First-principles data

| compound | symmetry | method | net magnetic moment [μB/formula unit] |
|---|---|---|---|
| hexagonal CoMoN<sub>2</sub> | #194 | r²SCAN | 0.00 |